First-principles data

RbAgHgTe2 (P2/m, no. 10) / HSEsol / cell volume 323.7 Å³ / number of formula units Z 2
Au3TeBr (P21/m, no. 11) / r²SCAN+rVV10 / conventional cell volume 274.5 Å³ / number of atoms in the cell 10
Sn2GeSiO6 (R3, no. 146) / MACE-MPA-0 (machine-learned potential) / unit cell volume (hexagonal axes) 454.1 Å³ / number of atoms in the cell 30
BeSiBi2 (I-42d, no. 122) / r²SCAN+SOC / unit cell volume 437.0 Å³ / number of atoms in the cell 16 / volume per atom 27.31 Å³
Hf2Ni3Si4 (Cmce) / PBE / volume of the unit cell 489.2 Å³ / number of formula units Z 4
Na3La2(BO3)3 (Amm2) / r2SCAN / cell volume 424.7 Å³ / number of atoms in the cell 34 / volume per atom 12.49 Å³
Co2FeSi (Fm-3m, no. 225) / r2SCAN / cell volume 175.7 Å³ / number of atoms in the cell 16
Nb2Mn2FeAl (Cmcm, no. 63) / PET-OMat-S (machine-learned potential) / volume of the unit cell 331.4 Å³ / number of formula units Z 4 / volume per atom 13.81 Å³
Y4As2Se3 (P-6m2) / TPSS / unit cell volume (9 atoms) 250.1 Å³ / volume per atom 27.79 Å³
Cu4Al5 (P-1, no. 2) / MACE-MPA-0 (machine-learned potential) / unit cell volume 124.8 Å³ / number of atoms in the cell 9
ilmenite-type ZnSiO3 (R-3, no. 148) / PBE / unit cell volume (hexagonal axes) 280.4 Å³ / number of formula units Z 6 / volume per atom 9.347 Å³
Mn6AgAlC2 (P4/mmm) / PBEsol / unit cell volume (10 atoms) 111.4 Å³